ScTeBr (space group Pmmn) by r²SCAN+D4 → net moment 0.00 μB/formula unit
orthorhombic NiSi2Y2Zn (space group Pmm2) by r2SCAN → magnetic moment per formula unit 0.00 μB
DyCuW2O8 (space group P-1) by r2SCAN (remark: 4f moments left out) → total spin moment per formula unit 0.00 μB
monoclinic MoTe8Ti2Zr (space group P2/m) by r²SCAN+rVV10 (remark: not the ground state) → total magnetic moment per formula unit 2.34 μB
rhombohedral BaNiO6Sb2 (space group R3) by r²SCAN+U → magnetic moment 0.00 μB per formula unit
cubic AuNi3Pb4Zr4 (space group P-43m) by r2SCAN → magnetic moment per formula unit 0.00 μB
CsFeTiO4 (space group I-4) by r²SCAN+U → total magnetic moment per formula unit 0.00 μB
Ir2Pt2Cu (space group P-3m1) by LDA → total magnetic moment 0.00 μB per formula unit
monoclinic BiInS (space group C2/m) by vdW-DF3-opt2 → magnetic moment 0.00 μB/formula unit
CoPtBr6 (space group R-3) by HSE06 (remark: another spin order may be lower) → magnetic moment 3.00 μB per formula unit
monoclinic Pd2Si4Y3Zn2 (space group C2/m) by r2SCAN → total spin moment 0.00 μB per formula unit
NiFeP2S2 (space group P21/c) by r2SCAN → total spin moment 0.00 μB per formula unit
cubic Ba3Ir4Pb4 (space group I-43m) by r2SCAN → magnetic moment 0.00 μB/formula unit
monoclinic HfO8WY2 (space group C2) by r²SCANh → total spin moment 0.00 μB per formula unit
LiMnI4 (space group P2/m) by rev-vdW-DF2 → total magnetic moment per formula unit 4.00 μB
cubic AuPdRa2 (space group Fm-3m) by r2SCAN → net magnetisation per formula unit 0.00 μB
cubic Al2CTi6 (space group Fm-3m) by PBEsol → total magnetic moment per formula unit 1.96 μB
Na23AgSi12O36 (space group P1) by HSE06 → magnetic moment 0.00 μB per formula unit
tetragonal BaMn2P2 (space group I4/mmm) by revPBE+D3 → magnetic moment 2.9 μB per formula unit
FeGa (space group Pm-3m) by LDA → total magnetic moment 0.61 μB per formula unit
tetragonal FeNi4Pt4 (space group I4/mmm) by WC → magnetic moment 7.10 μB/formula unit
rhombohedral Cr2(SO4)3 (chromic sulfate) (space group R-3) by revPBE+D3 (remark: D3 may have made this false; in its own antiferromagnetic order) → total magnetic moment per formula unit 0.00 μB
tetragonal AsCuHfSi (space group P4/nmm) by r2SCAN → magnetic moment 0.00 μB/formula unit
tetragonal Fe2O6SrZr (space group P4/mmm) by PBE (remark: another spin order may be lower) → total magnetic moment per formula unit 5.3 μB
triclinic IMoS (space group P-1) by r²SCAN+rVV10 → net magnetic moment 0.00 μB/formula unit
tetragonal FeTl3 (space group P42/mnm) by AM05 (remark: another spin order may be lower) → total spin moment per formula unit 2.33 μB
Li4CoO4 (space group P-1) by r²SCAN+U → net magnetisation per formula unit 0.00 μB
cubic Tl2MoO4 (thallium(I) molybdate) (space group Fd-3m) by r2SCAN → magnetic moment 0.00 μB/formula unit
rhombohedral BaS2Sr (space group R-3m) by r²SCANh → total spin moment 0.00 μB/formula unit
monoclinic Mg4O9W2 (space group C2/c) by r²SCAN+U → total magnetic moment 2.00 μB per formula unit
AgCoCl3 (space group Cmc21) by TASK (remark: another spin order may be lower) → total spin moment 3.01 μB per formula unit
monoclinic CuKTe2 (space group P21/c) by r²SCAN+rVV10 → net moment per formula unit 0.00 μB